Simulation summary

## GeO<sub>6</sub>Si<sub>2</sub> (No. 5), wavelength: 248, thickness: 2000, diameter: 50, bias: 3, gap: HSE06, bands: semilocal
HSE06, with r2SCAN's spin-orbit correction results
theoretical photodiode band gap: 6.81 eV

## lanthanum chromium iridium phosphide La<sub>2</sub>CrIr<sub>3</sub>P<sub>4</sub> (No. 115)
DFT-r2SCAN results
volume: 17.2 Å^3/atom

## aluminum chromium vanadium oxide AlCrV<sub>2</sub>O<sub>6</sub> (No. 146)
r2SCAN+U results
phonon free energy F<sub>ph</sub>(50 K): 77 meV/atom
phonon free energy F<sub>ph</sub>(100 K): 77 meV/atom
phonon free energy F<sub>ph</sub>(200 K): 72 meV/atom
phonon free energy F<sub>ph</sub>(298 K): 61 meV/atom
phonon free energy F<sub>ph</sub>(600 K): -7 meV/atom
phonon free energy F<sub>ph</sub>(1000 K): -152 meV/atom

## intermetallic Pd<sub>4</sub>Cu<sub>5</sub>(110) slab (No. 139), 22.6 Å slab
DFT-PBEsol results
electron work function: 4.92 eV

## PtSbSe (No. 198)
DFT-r2SCAN results
shear elastic modulus: 40.3 GPa
tensile modulus: 107 GPa
negative ratio of transverse to axial strain: 0.33
mass density: 10.1 g/cm^3
bulk modulus (K): 107 GPa
universal anisotropy factor A<sub>U</sub>: 0.10

## Bi2GaO4F (C2/m)
HSE06+BSE results
BSE refractive index at 589 nm: 2.526

## potassium iron rhodium selenide KFeRhSe<sub>3</sub> (No. 2)
DFT-r2SCAN results
energy above hull (E<sub>hull</sub>): 17 meV/atom
cohesive energy (E<sub>coh</sub>): 3.84 eV/atom
mass density: 5.15 g/cm^3

## B<sub>2</sub>S<sub>4</sub>Sr (No. 14), S<sub>B</sub> defect, Wyckoff position 4e at (0.27, 0.73, 0.82)
r2SCAN with HSE06 band edges results
remark: further charges may be stable
ε(+3/+2) − E<sub>v</sub>: 0.29 eV
E<sub>c</sub> − ε(+3/+2): 3.54 eV
ε(+2/+1) − E<sub>v</sub>: 0.58 eV
E<sub>c</sub> − ε(+2/+1): 3.25 eV
ε(0/−1) − E<sub>v</sub>: 1.50 eV
E<sub>c</sub> − ε(0/−1): 2.33 eV

## cesium nickel fluoride Cs<sub>2</sub>NiF<sub>5</sub> (No. 123), uniaxial [001] strain of -2.4%
r2SCAN+rVV10 results
theoretical E<sub>gap</sub>: 1.26 eV

## intermetallic V<sub>4</sub>CrNi (No. 123)
DFT-r2SCAN results
mass density: 7.008 g/cm^3
mean nearest-neighbour (NN) spacing: 2.520 angstrom
unit-cell parameter a: 2.932 angstrom
length of lattice vector c: 8.671 angstrom
average nearest-neighbor distance at the 8-coordinate Ni site: 2.522 angstrom

## intermetallic Au<sub>8</sub>Ag<sub>3</sub>Ga<sub>2</sub>(110) slab (No. 65), 7.0 Å slab
DFT-PBEsol results
remark: doubtful
density of states N(E) averaged over approximately E<sub>F</sub> ± 0.2 eV: 0.269 states/eV per atom

## double perovskite Ba<sub>2</sub>O<sub>6</sub>ScTa (No. 225)
DFT-r2SCAN results
shear elastic modulus: 103 GPa
tensile modulus: 255 GPa
negative ratio of transverse to axial strain: 0.24
mass density: 7.09 g/cm^3
bulk modulus (K): 163 GPa
universal anisotropy factor A<sub>U</sub>: 0.00

## Ba2Pd3AuIn4 (P-4m2)
DFT-r2SCAN results
N(E<sub>F</sub>) with SOC: 0.54 per eV per atom

## ordered LiVSe<sub>1.5</sub>S<sub>0.5</sub> (No. 156)
DFT-r2SCAN results
spacing between the uppermost valence band and the next one of like spin: 0.10 eV

## bismuth iron oxide Bi<sub>3</sub>FeO<sub>7</sub> (No. 4), for T = 600 K
r2SCAN+U results
κ<sub>ph</sub>: 1.2 W m-1 K-1
isotopically pure lattice thermal conductivity: 1.2 W m-1 K-1
lattice thermal conductivity at a grain size of 100 nm: 1.1 W m-1 K-1
lattice contribution to the thermal diffusivity: 0.44 mm²/s
volumetric heat capacity at constant volume: 2.82 MJ/(m³ K)
heat-capacity-weighted relative anharmonic linewidth (% of phonon frequency): 7.7

## Ga<sub>0.0625</sub>In<sub>0.9375</sub>As/GaSb<sub>0.9375</sub>As<sub>0.0625</sub> (substrate: AlAs<sub>0.375</sub>Sb<sub>0.625</sub>(001))
HSE06+SOC results
conduction-band edge of GaSb0.9375As0.0625 above that of Ga0.0625In0.9375As: 0.920 eV
valence-band edge of Ga0.0625In0.9375As above that of GaSb0.9375As0.0625: -0.616 eV
theoretical bandgap of Ga0.0625In0.9375As: 0.334 eV
theoretical bandgap of GaSb0.9375As0.0625: 0.638 eV

## MgIn2O4 (Imma)
DFT-r2SCAN results
m*<sub>DOS</sub> (electrons): 0.25 m0
effective DOS N<sub>c</sub> (T = 300 K): 3e+18 cm⁻³
splitting between the lowest and second-lowest conduction bands: 2.99 eV
m<sub>h</sub>: 3.2 m0
density-of-states mass m<sub>d</sub>* for holes: 3.6 m0
effective DOS N<sub>v</sub> (T = 300 K): 1.7e+20 cm⁻³

## Sc2S3 (Fddd), electrons
HSE06+SOC results
peak relaxation-time-normalized power factor at 300 K: 12 ×10¹⁰ W/(m K² s)
peak relaxation-time-normalized power factor at 600 K: 30 ×10¹⁰ W/(m K² s)
peak relaxation-time-normalized power factor at 900 K: 47 ×10¹⁰ W/(m K² s)

## Mo₂FeCsO₈ (#147)
r2SCAN+U results
E<sub>form</sub>: -2.00 eV/atom

## cobalt niobium sulfide CoNb<sub>2</sub>S<sub>6</sub> (No. 2)
r2SCAN+rVV10 results
volume: 19.0 Å^3/atom

## europium platinum oxide Eu<sub>2</sub>Pt<sub>2</sub>O<sub>7</sub> (No. 227)
DFT-r2SCAN results
shear elastic modulus: 89.1 GPa
tensile modulus: 232 GPa
negative ratio of transverse to axial strain: 0.30
mass density: 9.79 g/cm^3
bulk modulus (K): 195 GPa
universal anisotropy factor A<sub>U</sub>: 0.06

## hexagonal BaAgSb(10-12)/cubic CdTe(110)
r2SCAN+rVV10 results
W<sub>sep</sub>: 0.912 J/m2
shortest interatomic distance across the interface: 2.77 angstrom
dipole-induced potential shift at the interface: -1.12 eV

## LaYRu2Si2 (P4mm)
DFT-r2SCAN results
V<sub>zz</sub> at the La nucleus: -8.19 ×10²¹ V/m²
(V<sub>xx</sub> − V<sub>yy</sub>)/V<sub>zz</sub> at the La site: 0.00
La NQCC (absolute value): 40.8 MHz
maximum lanthanum nuclear quadrupole resonance (NQR) frequency: 8.74 MHz
V<sub>zz</sub> at the Y nucleus: -0.08 ×10²¹ V/m²
(V<sub>xx</sub> − V<sub>yy</sub>)/V<sub>zz</sub> at the Y site: 0.00

## barium copper phosphide BaCu<sub>6</sub>P<sub>4</sub> (No. 139)
DFT-r2SCAN results
remark: metallic, and in good metals electrons carry most of the heat
Pugh's ratio B/G: 2.31
longitudinal wave velocity: 4.92 km/s
shear wave velocity: 2.58 km/s
mean sound velocity v<sub>m</sub>: 2.88 km/s
Debye temperature T<sub>D</sub>: 340 K
glass limit of κ<sub>lat</sub>: 0.88 W m-1 K-1